We ran DFT-r2SCAN on Ir4La2MnP3 [P-4m2, tetragonal] and found that its orbital-resolved DOS at E_F for La 5d (eV⁻¹ per La atom) is 0.62, its orbital-resolved DOS at E_F for La 4f (eV⁻¹ per La atom) is 0.094, its orbital-resolved DOS at E_F for Mn 3d (eV⁻¹ per Mn atom) is 0.63, its orbital-resolved DOS at E_F for Ir 5d (eV⁻¹ per Ir atom) is 0.31 and its orbital-resolved DOS at E_F for P 3p (eV⁻¹ per P atom) is 0.22.
When CoGa12Sc4 [Im-3m, cubic] is calculated with DFT-r2SCAN, the orbital-resolved DOS at E_F for Sc 3d (eV⁻¹ per Sc atom) is 0.37, the orbital-resolved DOS at E_F for Co 3d (eV⁻¹ per Co atom) is 0.47, the orbital-resolved DOS at E_F for Ga 4s (eV⁻¹ per Ga atom) is 0.042 and the orbital-resolved DOS at E_F for Ga 4p (eV⁻¹ per Ga atom) is 0.14.
We ran DFT-r2SCAN on GeS5Sr2Y [Cmc21, orthorhombic] and found that its orbital-resolved DOS at E_F for Sr 4d (eV⁻¹ per Sr atom) is 0.006, its orbital-resolved DOS at E_F for Y 4d (eV⁻¹ per Y atom) is 0.016, its orbital-resolved DOS at E_F for Ge 4s (eV⁻¹ per Ge atom) is 0.10, its orbital-resolved DOS at E_F for Ge 4p (eV⁻¹ per Ge atom) is 0.047 and its orbital-resolved DOS at E_F for S 3p (eV⁻¹ per S atom) is 0.026.
When Ge6Mo2Nb [C222, orthorhombic] is calculated with DFT-r2SCAN, the orbital-resolved DOS at E_F for Nb 4d (eV⁻¹ per Nb atom) is 0.81, the orbital-resolved DOS at E_F for Mo 4d (eV⁻¹ per Mo atom) is 1.02, the orbital-resolved DOS at E_F for Ge 4s (eV⁻¹ per Ge atom) is 0.029 and the orbital-resolved DOS at E_F for Ge 4p (eV⁻¹ per Ge atom) is 0.067.
We ran DFT-r2SCAN on Ga4Nb2Sc [I4/mmm, tetragonal] and found that its orbital-resolved DOS at E_F for Sc 3d (eV⁻¹ per Sc atom) is 0.54, its orbital-resolved DOS at E_F for Nb 4d (eV⁻¹ per Nb atom) is 0.63, its orbital-resolved DOS at E_F for Ga 4s (eV⁻¹ per Ga atom) is 0.012 and its orbital-resolved DOS at E_F for Ga 4p (eV⁻¹ per Ga atom) is 0.12.
When Ag2AlCa2 [C2/m, monoclinic] is calculated with DFT-r2SCAN, the orbital-resolved DOS at E_F for Ca 3d (eV⁻¹ per Ca atom) is 0.53, the orbital-resolved DOS at E_F for Ag 4d (eV⁻¹ per Ag atom) is 0.054 and the orbital-resolved DOS at E_F for Al 3p (eV⁻¹ per Al atom) is 0.97.
We ran DFT-r2SCAN on BNi6Y2 [Fm-3m, cubic] and found that its orbital-resolved DOS at E_F for Y 4d (eV⁻¹ per Y atom) is 0.092, its orbital-resolved DOS at E_F for Ni 3d (eV⁻¹ per Ni atom) is 0.29 and its orbital-resolved DOS at E_F for B 2p (eV⁻¹ per B atom) is 0.35.
We ran DFT-r2SCAN on antiperovskite Mn3NSn and found that its orbital-resolved DOS at E_F for Mn 3d (eV⁻¹ per Mn atom) is 0.35, its orbital-resolved DOS at E_F for Sn 5s (eV⁻¹ per Sn atom) is 0.031, its orbital-resolved DOS at E_F for Sn 5p (eV⁻¹ per Sn atom) is 0.31 and its orbital-resolved DOS at E_F for N 2p (eV⁻¹ per N atom) is 0.071.
We ran DFT-r2SCAN on Ga2PdZr [P4/mmm, tetragonal] and found that its orbital-resolved DOS at E_F for Zr 4d (eV⁻¹ per Zr atom) is 0.88, its orbital-resolved DOS at E_F for Pd 4d (eV⁻¹ per Pd atom) is 0.35, its orbital-resolved DOS at E_F for Ga 4s (eV⁻¹ per Ga atom) is 0.039 and its orbital-resolved DOS at E_F for Ga 4p (eV⁻¹ per Ga atom) is 0.21.
When Ca2Cu2MnPd5 [P4/mbm, tetragonal] is calculated with DFT-r2SCAN, the orbital-resolved DOS at E_F for Ca 3d (eV⁻¹ per Ca atom) is 0.15, the orbital-resolved DOS at E_F for Mn 3d (eV⁻¹ per Mn atom) is 0.13, the orbital-resolved DOS at E_F for Pd 4d (eV⁻¹ per Pd atom) is 0.12 and the orbital-resolved DOS at E_F for Cu 3d (eV⁻¹ per Cu atom) is 0.069.
When Al7La3Pt4 [C2/m, monoclinic] is calculated with DFT-r2SCAN, the orbital-resolved DOS at E_F for La 5d (eV⁻¹ per La atom) is 0.72, the orbital-resolved DOS at E_F for La 4f (eV⁻¹ per La atom) is 0.079, the orbital-resolved DOS at E_F for Pt 5d (eV⁻¹ per Pt atom) is 0.18 and the orbital-resolved DOS at E_F for Al 3p (eV⁻¹ per Al atom) is 0.40.
We ran DFT-r2SCAN on Y5Zn4Ga [P4/mmm] and found that its orbital-resolved DOS at E_F for Y 4d (eV⁻¹ per Y atom) is 1.27, its orbital-resolved DOS at E_F for Zn 3d (eV⁻¹ per Zn atom) is 0.023, its orbital-resolved DOS at E_F for Ga 4s (eV⁻¹ per Ga atom) is 0.044 and its orbital-resolved DOS at E_F for Ga 4p (eV⁻¹ per Ga atom) is 0.28.
When alpha-CeAl3 [P63/mmc] is calculated with DFT-r2SCAN, the orbital-resolved DOS at E_F for Ce 5d (eV⁻¹ per Ce atom) is 0.56, the orbital-resolved DOS at E_F for Ce 4f (eV⁻¹ per Ce atom) is 1.78 and the orbital-resolved DOS at E_F for Al 3p (eV⁻¹ per Al atom) is 0.24.
We ran DFT-r2SCAN on GeNbSb [P4/nmm, tetragonal] and found that its orbital-resolved DOS at E_F for Nb 4d (eV⁻¹ per Nb atom) is 0.47, its orbital-resolved DOS at E_F for Ge 4s (eV⁻¹ per Ge atom) is 0.017, its orbital-resolved DOS at E_F for Ge 4p (eV⁻¹ per Ge atom) is 0.069, its orbital-resolved DOS at E_F for Sb 5s (eV⁻¹ per Sb atom) is 0.008 and its orbital-resolved DOS at E_F for Sb 5p (eV⁻¹ per Sb atom) is 0.11.
When B2Ir5Mn2Sn [P4/mbm, tetragonal] is calculated with DFT-r2SCAN, the orbital-resolved DOS at E_F for Mn 3d (eV⁻¹ per Mn atom) is 0.098, the orbital-resolved DOS at E_F for Ir 5d (eV⁻¹ per Ir atom) is 0.20, the orbital-resolved DOS at E_F for Sn 5s (eV⁻¹ per Sn atom) is 0.006, the orbital-resolved DOS at E_F for Sn 5p (eV⁻¹ per Sn atom) is 0.074 and the orbital-resolved DOS at E_F for B 2p (eV⁻¹ per B atom) is 0.074.
When CP2Ti4 [Pbam, orthorhombic] is calculated with DFT-r2SCAN, the orbital-resolved DOS at E_F for Ti 3d (eV⁻¹ per Ti atom) is 1.13, the orbital-resolved DOS at E_F for C 2p (eV⁻¹ per C atom) is 0.036 and the orbital-resolved DOS at E_F for P 3p (eV⁻¹ per P atom) is 0.040.
We ran DFT-r2SCAN on Ru4SiTi3 [R-3m, rhombohedral] and found that its orbital-resolved DOS at E_F for Ti 3d (eV⁻¹ per Ti atom) is 0.058, its orbital-resolved DOS at E_F for Ru 4d (eV⁻¹ per Ru atom) is 0.017 and its orbital-resolved DOS at E_F for Si 3p (eV⁻¹ per Si atom) is 0.075.
When Au8Sn3 [C2/m, monoclinic] is calculated with DFT-r2SCAN, the orbital-resolved DOS at E_F for Au 5d (eV⁻¹ per Au atom) is 0.078, the orbital-resolved DOS at E_F for Sn 5s (eV⁻¹ per Sn atom) is 0.072 and the orbital-resolved DOS at E_F for Sn 5p (eV⁻¹ per Sn atom) is 0.39.
We ran DFT-r2SCAN on Nb2Ga3Al3 [P-4m2] and found that its orbital-resolved DOS at E_F for Nb 4d (eV⁻¹ per Nb atom) is 0.49, its orbital-resolved DOS at E_F for Ga 4s (eV⁻¹ per Ga atom) is 0.001, its orbital-resolved DOS at E_F for Ga 4p (eV⁻¹ per Ga atom) is 0.033 and its orbital-resolved DOS at E_F for Al 3p (eV⁻¹ per Al atom) is 0.021.
When Mn3S8Zr3 [R-3m, rhombohedral] is calculated with DFT-r2SCAN, the orbital-resolved DOS at E_F for Mn 3d (eV⁻¹ per Mn atom) is 0.13, the orbital-resolved DOS at E_F for Zr 4d (eV⁻¹ per Zr atom) is 0.96 and the orbital-resolved DOS at E_F for S 3p (eV⁻¹ per S atom) is 0.059.
We ran DFT-r2SCAN on MnPd12Bi3 [P4/mmm] and found that its orbital-resolved DOS at E_F for Mn 3d (eV⁻¹ per Mn atom) is 0.057, its orbital-resolved DOS at E_F for Pd 4d (eV⁻¹ per Pd atom) is 0.19, its orbital-resolved DOS at E_F for Bi 6s (eV⁻¹ per Bi atom) is 0.024 and its orbital-resolved DOS at E_F for Bi 6p (eV⁻¹ per Bi atom) is 0.38.
When CNb3Zn3 [Fd-3m, cubic] is calculated with DFT-r2SCAN, the orbital-resolved DOS at E_F for Nb 4d (eV⁻¹ per Nb atom) is 0.60, the orbital-resolved DOS at E_F for Zn 3d (eV⁻¹ per Zn atom) is 0.010 and the orbital-resolved DOS at E_F for C 2p (eV⁻¹ per C atom) is 0.082.
We ran DFT-r2SCAN on LaAgZn [Pnma] and found that its orbital-resolved DOS at E_F for La 5d (eV⁻¹ per La atom) is 1.02, its orbital-resolved DOS at E_F for La 4f (eV⁻¹ per La atom) is 0.12, its orbital-resolved DOS at E_F for Ag 4d (eV⁻¹ per Ag atom) is 0.045 and its orbital-resolved DOS at E_F for Zn 3d (eV⁻¹ per Zn atom) is 0.006.
When IrSr2Zn7 [P-4m2, tetragonal] is calculated with DFT-r2SCAN, the orbital-resolved DOS at E_F for Sr 4d (eV⁻¹ per Sr atom) is 0.72, the orbital-resolved DOS at E_F for Ir 5d (eV⁻¹ per Ir atom) is 0.69 and the orbital-resolved DOS at E_F for Zn 3d (eV⁻¹ per Zn atom) is 0.010.
When CaMg14Sb [Amm2] is calculated with DFT-r2SCAN, the orbital-resolved DOS at E_F for Ca 3d (eV⁻¹ per Ca atom) is 0.65, the orbital-resolved DOS at E_F for Sb 5s (eV⁻¹ per Sb atom) is 0.014 and the orbital-resolved DOS at E_F for Sb 5p (eV⁻¹ per Sb atom) is 0.28.
We ran DFT-r2SCAN on Ge2Mg2SrZn2 [R-3m, rhombohedral] and found that its orbital-resolved DOS at E_F for Sr 4d (eV⁻¹ per Sr atom) is 0.38, its orbital-resolved DOS at E_F for Zn 3d (eV⁻¹ per Zn atom) is 0.007, its orbital-resolved DOS at E_F for Ge 4s (eV⁻¹ per Ge atom) is 0.019 and its orbital-resolved DOS at E_F for Ge 4p (eV⁻¹ per Ge atom) is 0.16.
We ran DFT-r2SCAN on Au3InSc2 [P-3m1, trigonal] and found that its orbital-resolved DOS at E_F for Sc 3d (eV⁻¹ per Sc atom) is 0.88, its orbital-resolved DOS at E_F for Au 5d (eV⁻¹ per Au atom) is 0.084, its orbital-resolved DOS at E_F for In 5s (eV⁻¹ per In atom) is 0.036 and its orbital-resolved DOS at E_F for In 5p (eV⁻¹ per In atom) is 0.45.
When FeB [Cmcm] is calculated with DFT-r2SCAN, the orbital-resolved DOS at E_F for Fe 3d (eV⁻¹ per Fe atom) is 0.78 and the orbital-resolved DOS at E_F for B 2p (eV⁻¹ per B atom) is 0.11.
We ran DFT-r2SCAN on Au2Mg3Zn4 [C2/m, monoclinic] and found that its orbital-resolved DOS at E_F for Au 5d (eV⁻¹ per Au atom) is 0.050 and its orbital-resolved DOS at E_F for Zn 3d (eV⁻¹ per Zn atom) is 0.005.
We ran DFT-r2SCAN on CuInLa2 [P4/mmm, tetragonal] and found that its orbital-resolved DOS at E_F for La 5d (eV⁻¹ per La atom) is 1.05, its orbital-resolved DOS at E_F for La 4f (eV⁻¹ per La atom) is 0.10, its orbital-resolved DOS at E_F for Cu 3d (eV⁻¹ per Cu atom) is 0.14, its orbital-resolved DOS at E_F for In 5s (eV⁻¹ per In atom) is 0.047 and its orbital-resolved DOS at E_F for In 5p (eV⁻¹ per In atom) is 0.41.
When Au6CuMg [P4/mmm, tetragonal] is calculated with DFT-r2SCAN, the orbital-resolved DOS at E_F for Cu 3d (eV⁻¹ per Cu atom) is 0.068 and the orbital-resolved DOS at E_F for Au 5d (eV⁻¹ per Au atom) is 0.10.
When RhV15 [Pm-3m, cubic] is calculated with DFT-r2SCAN, the orbital-resolved DOS at E_F for V 3d (eV⁻¹ per V atom) is 1.24 and the orbital-resolved DOS at E_F for Rh 4d (eV⁻¹ per Rh atom) is 0.29.